| compound | symmetry | functional | result |
|---|---|---|---|
| cerium terbium selenide (CeTbSe3) | Fddd | DFT-r2SCAN | cell volume (Z = 16) 2550 Å³ |
| Pd4Pt4In | I4/mmm | DFT-PBEsol | cell volume (Z = 2) 273.0 Å³ |
| Ti4ZnPd intermetallic | Cmmm | HISS | cell volume (Z = 2) 191.5 Å³ |
| Ni2AsSb | P-6m2 | MACE-MPA-0 (machine-learned potential) | cell volume 64.64 Å³; number of formula units Z 1 |
| silver antimonide (AgSb) | Fm-3m | LAK | cell volume (Z = 4) 208.7 Å³ |
| TiTaMg2 intermetallic | P4/mmm | HISS | cell volume (Z = 1) 77.82 Å³ |
| KNO3-IV | - | DFT (LDA) | cell volume 278.5 Å³; number of atoms in the cell 20 |
| NaGaI3Br | P2_1/c | r2SCAN+rVV10 | cell volume (Z = 4) 904.1 Å³ |